Simulation summary

Crystal & Space group & System & Functional & Remark & Result & measured \\
\hline
trigonal TiHfCAs & No. 156 & - & GGA-PBEsol & - & lowest optical phonon at the zone centre (negative if imaginary) 121.5 cm⁻¹ & - \\
rhombohedral InSnTe$_{2}$ & No. 166 & - & r²SCAN+rVV10 & - & volume 31 Å³ per atom & - \\
orthorhombic PtF$_{4}$ & No. 43 & - & G0W0 with spin-orbit coupling & - & computed band gap 4.1 eV & - \\
orthorhombic CsCr$_{2}$F$_{11}$ & No. 23 & - & r²SCAN+U & - & density 3.13 g/cm³; energy above competing phases 12 meV/atom & - \\
cubic CsGeCl3 & Pm-3m & - & r²SCAN+rVV10 & - & volume 29 Å³ per atom & - \\
rhombohedral B$_{6}$P & No. 166 & - & HSE06@PBE & - & computed band gap 3.2 eV & band gap = 3.3 eV (boron carbide type, 300 K, indirect, E perpendicular to c, optical absorption) \\
trigonal Ir$_{3}$Si$_{2}$ & No. 164 & - & r²SCAN & - & density 14.90 g/cm³; energy above competing phases -83 meV/atom; cohesive energy 6.82 eV/atom; states at Fermi level 0.20 per eV per atom & Ir3Si2 (hexagonal, P63/mmc): density = 15.22 g/cm³ \\
MgFe2O4 & Imma & - & r²SCAN & - & formation energy -2.1 eV per atom & MgFe2O4 (magnesioferrite, Fd-3m): formation enthalpy = -1427 kJ/mol (298.15 K) \\
tetragonal Rh$_{3}$Sn & No. 123 & - & GGA-PBE & - & density 11.47 g/cm³; cohesive energy 5.35 eV/atom; states at Fermi level 0.80 per eV per atom & - \\
hexagonal Ca$_{2}$PdSiC$_{6}$ & No. 187 & - & GGA-PBEsol & - & net magnetic moment 0.0 μB per atom & - \\
CsCl-type RuSi & - & - & LDA & - & density of states within about 0.4 eV of the Fermi level 0.148 states/eV per atom & - \\
monoclinic ScGa$_{2}$Al$_{3}$N$_{6}$ & No. 12 & - & SevenNet-0 (machine-learned potential) & - & shear modulus (Hill average) 144.8 GPa; Young's modulus (Hill average) 358.2 GPa; Poisson's ratio (Hill average) 0.237; longitudinal speed of sound in a polycrystal 8.948 km/s; transverse speed of sound in a polycrystal 5.255 km/s; elastic Debye temperature 827.0 K & - \\
La3Au3Sb4 & I-43d & - & a learned potential, quasi-harmonic to first order, on a structure that the potential relaxed and DFT didn't & - & thermal expansion along c at 300 K by a learned potential 11.5 10⁻⁶/K & - \\
CsRb2Cl3 & P-3m1 & - & GGA-PBEsol & - & transverse speed of sound in a polycrystal 1.707 km/s; elastic Debye temperature 180.0 K & - \\
RbTaO3 & Pm-3m & - & r²SCAN+rVV10 & - & density 8.02 g/cm³; cohesive energy 6.44 eV/atom & - \\
tetragonal ZrVAs & No. 139 & - & r²SCAN & - & formation energy -1.0 eV per atom & - \\
Cu & - & -2.4% biaxial strain parallel to (001) & GGA-PBEsol & - & resistivity times mean free path, ρλ (in the basal plane) 6.503 10⁻¹⁶ Ω m²; resistivity times mean free path, ρλ (along c) 6.318 10⁻¹⁶ Ω m²; energy relative to the unstrained cell 7.069 meV/atom; mean in-plane stress, positive in tension -4.540 GPa & - \\
AlIn2P2As & I-4m2 & - & PET-OMAD-S (machine-learned potential) & doubtful & mean lattice thermal conductivity at 300 K 17.20 W/(m K); lattice thermal conductivity across the c axis at 300 K 19.62 W/(m K); mean lattice thermal conductivity at 300 K with a single isotope of each element 17.23 W/(m K) & - \\
triclinic NiMn$_{2}$O$_{5}$ & No. 2 & - & GGA-PBE & - & volume 10 Å³ per atom & - \\
tetragonal CaBeB$_{2}$O$_{5}$ & No. 82 & - & r²SCAN, of the electrons alone, at long wavelengths & - & refractive index 1.509; birefringence 0.038 & - \\
cubic Ca$_{3}$Pd$_{4}$Tl$_{4}$ & No. 217 & - & r²SCAN & - & volume 25 Å³ per atom & - \\
tetragonal TaOs & No. 123 & - & r²SCAN & - & density 19.27 g/cm³; cohesive energy 8.34 eV/atom; states at Fermi level 0.80 per eV per atom & - \\
orthorhombic SbF$_{3}$ & No. 36 & - & r²SCAN & - & density 4.38 g/cm³; energy above competing phases 51 meV/atom; cohesive energy 3.73 eV/atom & SbF3 (Ama2): density = 4.385 g/cm³ (single crystal, directly measured density), cohesive energy = 3.66 eV per atom (heats of formation) \\
tetragonal TiMoS & No. 129 & - & r²SCAN+D4 & - & density 6.07 g/cm³; energy above competing phases 120 meV/atom; states at Fermi level 0.42 per eV per atom & - \\